Task: estimate the PBEsol+DMFT result for Pt10CuNi (Imm2).
Answer: Sommerfeld constant 57.10 mJ/(mol K²)

Task: estimate the r2SCAN result for AuGa$_{2}$ with Co substituted for 1 of the 7 Au atoms.
Answer: relative volume of formation -0.60 %, formation energy (E$_{form}$) -0.2162 eV/atom and formation energy relative to competing phases 0.0040 eV/atom

Q: What does r2SCAN give for CsNp(PO$_{4}$)$_{2}$ (P$\bar{3}$)?
A: The heat capacity C$_{v}$ at 50 K is 62 J/(mol K), the heat capacity C$_{v}$ at 100 K is 110 J/(mol K), the heat capacity C$_{v}$ at 200 K is 170 J/(mol K), the heat capacity C$_{v}$ at 298 K is 209 J/(mol K), the heat capacity C$_{v}$ at 600 K is 264 J/(mol K) and the heat capacity C$_{v}$ at 1000 K is 284 J/(mol K).

Task: estimate the r2SCAN result for La$_{5}$RuAg$_{4}$ (P4/mmm).
Answer: energy above the ground-state hull 59 meV/atom, cohesive energy per atom 3.98 eV per atom, electronic DOS g(E$_{F}$) 0.81 per eV per atom, unenhanced Sommerfeld coefficient γ 19.0 mJ/(mol K²) and density ρ 7.66 g/cm³

Q: What does PBEsol+DMFT give for ordered SrNiSi$_{2.5}$Ge$_{0.5}$ (Amm2)?
A: The Sommerfeld constant is 3.830 mJ/(mol K²).

Task: estimate the r2SCAN result for Sr$_{2}$Pd$_{3}$GaSb$_{4}$ (P$\bar{4}$m2).
Answer: energy above the ground-state hull 64 meV/atom, cohesive energy per atom 3.62 eV per atom, electronic DOS g(E$_{F}$) 0.34 per eV per atom, unenhanced Sommerfeld coefficient γ 8.0 mJ/(mol K²), density ρ 7.25 g/cm³ and heat of formation with spin-orbit effects included -0.723 eV per atom

Q: What does r2SCAN, quasi-harmonic to first order, at constant pressure, with the electrons' part, if any give for Fe$_{3}$Ni$_{2}$ (I4/mmm)?
A: The heat capacity at constant pressure at room temperature (r2SCAN) is 119.5 J/(mol K).

Task: estimate the r2SCAN result for LaPt2Cu (R-3m).
Answer: energy above the ground-state hull 26 meV/atom, cohesive energy per atom 5.67 eV per atom, electronic DOS g(E$_{F}$) 0.42 per eV per atom, unenhanced Sommerfeld coefficient γ 4.00 mJ/(mol K²), density ρ 13.39 g/cm³ and heat of formation with spin-orbit effects included -0.856 eV per atom

Task: estimate the r2SCAN+U+rVV10 result for KMn$_{5}$Cl$_{12}$ (P2$_{1}$/m).
Answer: energy above the ground-state hull 47 meV/atom, electronic DOS g(E$_{F}$) 0.10 per eV per atom, unenhanced Sommerfeld coefficient γ 4.1 mJ/(mol K²) and density ρ 2.85 g/cm³

Task: estimate the r2SCAN result for Cu$_{2}$SiS$_{3}$ (Cmc2$_{1}$).
Answer: 300 K volume 17.68 Å³/atom, mass density at room temperature 3.93 g/cm³, static bulk modulus B$_{0}$ 88 GPa, bulk modulus B at 0 K 86 GPa, bulk modulus B at room temperature 83 GPa and isobaric heat capacity at room temperature 132.6 J/(mol K)
Experimentally, it has a density of 3.81 g/cm³ (high-temperature form).

Task: estimate the PBEsol+DMFT result for Zr2TiSi6 (C222).
Answer: Sommerfeld constant 9.432 mJ/(mol K²)

Task: estimate the r2SCAN result for FeNiAl$_{12}$ (Amm2).
Answer: energy above the ground-state hull 52 meV/atom, cohesive energy per atom 3.88 eV per atom, electronic DOS g(E$_{F}$) 0.43 per eV per atom, unenhanced Sommerfeld coefficient γ 14.1 mJ/(mol K²) and density ρ 3.52 g/cm³

Task: estimate the r2SCAN result for Pt$_{2}$Cu$_{3}$ (C2/m).
Answer: energy above the ground-state hull 37 meV/atom, cohesive energy per atom 4.75 eV per atom, electronic DOS g(E$_{F}$) 0.49 per eV per atom, unenhanced Sommerfeld coefficient γ 5.80 mJ/(mol K²), density ρ 14.64 g/cm³ and heat of formation with spin-orbit effects included -0.127 eV per atom

Q: What does r2SCAN give for SrTaF$_{7}$ (P2$_{1}$/m)?
A: The heat capacity C$_{v}$ at 50 K is 44.1 J/(mol K), the heat capacity C$_{v}$ at 100 K is 93.6 J/(mol K), the heat capacity C$_{v}$ at 200 K is 155.7 J/(mol K), the heat capacity C$_{v}$ at 298 K is 185.4 J/(mol K), the heat capacity C$_{v}$ at 600 K is 213.3 J/(mol K) and the heat capacity C$_{v}$ at 1000 K is 220.5 J/(mol K).

Task: estimate the r2SCAN+rVV10 result for NiCo$_{5}$Se$_{12}$ (C2/m).
Answer: energy above the ground-state hull 54 meV/atom, cohesive energy per atom 3.77 eV per atom, electronic DOS g(E$_{F}$) 0.50 per eV per atom, unenhanced Sommerfeld coefficient γ 21.1 mJ/(mol K²) and density ρ 6.58 g/cm³

Task: estimate the r2SCAN result for Ag2Cu2O3 (I41/amd).
Answer: heat capacity C$_{v}$ at 50 K 44.1 J/(mol K), heat capacity C$_{v}$ at 100 K 78.4 J/(mol K), heat capacity C$_{v}$ at 200 K 121.8 J/(mol K), heat capacity C$_{v}$ at 298 K 144.2 J/(mol K), heat capacity C$_{v}$ at 600 K 165.9 J/(mol K) and heat capacity C$_{v}$ at 1000 K 171.5 J/(mol K)